r2SCAN+U run on BiCo3O8 (space group P21) finished: nearest neighbours (Co–O) = 1.81 Å, nearest neighbours (Bi–O) = 2.14 Å
r²SCAN run on Ca4GaRh (space group C2/c) finished: energy of formation = -0.38 eV/atom
r2SCAN+rVV10 with HSE06 band edges run on K2ThSeS2 (space group C2/m), Pr on Th's site finished: emission width at 300 K (electron capture at charge 0) = 0.51 eV
HSE06 + spin-orbit coupling run on TlIO4 (space group I41/a), holes finished: highest power factor over relaxation time (300 K) = 17 ×10¹⁰ W/(m K² s), highest power factor over relaxation time (600 K) = 31 ×10¹⁰ W/(m K² s), highest power factor over relaxation time (900 K) = 39 ×10¹⁰ W/(m K² s)
r²SCAN run on FeGa2Te4 (space group P-42m), uniaxial strain ε = -2.4% along [001] (remark: not the ground state) finished: lowest optical phonon at the zone centre (negative if imaginary) = 56.13 cm⁻¹
r²SCAN run on La3Sn7 (space group Cmmm) finished: electrons per atom (filled shells, La 5d) = 2.3, band centre from the Fermi level (filled shells, La 5d) = -2.36 eV, electrons per atom (filled shells, La 4f) = 0.2, band centre from the Fermi level (filled shells, La 4f) = -1.19 eV, electrons per atom (filled shells, Sn 5s) = 1.5, band centre from the Fermi level (filled shells, Sn 5s) = -6.96 eV
r²SCAN run on Al2HfNb2 (space group P4/mbm) finished: mean interband ε2 from 800 to 2500 nm = 20
TASK run on AgAsHgS3 (space group Cc) finished: theoretical excess of the least direct gap over the band gap in TASK = 0.07 eV
r2SCAN+rVV10 run on InSe3 (space group P1) finished: theoretical layer band gap = 0.47 eV
r2SCAN+U+rVV10 run on NH4NiPO4·6H2O (space group Pmn21) finished: electrons per atom (filled shells, P 3p) = 1.1, band centre from the valence band top (filled shells, P 3p) = -4.55 eV, electrons per atom (filled shells, O 2p) = 5.1, band centre from the valence band top (filled shells, O 2p) = -3.36 eV
r2SCAN+rVV10 run on C12H12Br2Cl2CuN2 (space group P-1) finished: field gradient Vzz (N) = -5.34 ×10²¹ V/m², field gradient's asymmetry (N) = 0.14, quadrupole coupling size (N) = 2.64 MHz, highest NQR line (N) = 2.07 MHz, field gradient Vzz (Cu) = -3.51 ×10²¹ V/m², field gradient's asymmetry (Cu) = 0.13
r²SCAN run on Ti2ReB2 (space group P4/mbm) finished: wavelength (dip in reflectance) = 520 nm, reflectance (dip in reflectance) = 46 %
r²SCAN run on CuAu-ordered GaInSb2 finished: energy of formation = -0.22 eV/atom
GGA-PBEsol run on Al4SnY (space group F-43m) finished: density of states within about 0.4 eV of the Fermi level = 0.594 states/eV per atom
r²SCAN run on In9MgSc2 (space group P4/mmm) finished: electrons per atom (filled shells, Sc 3d) = 2.0, band centre from the Fermi level (filled shells, Sc 3d) = -1.77 eV, electrons per atom (filled shells, In 5s) = 1.2, band centre from the Fermi level (filled shells, In 5s) = -5.46 eV, electrons per atom (filled shells, In 5p) = 2.1, band centre from the Fermi level (filled shells, In 5p) = -3.54 eV
PET-OMAD-S (machine-learned potential) run on MoPd (space group Pmma), under biaxial strain of +3% in the (100) plane finished: volume = 15.2 Å³/atom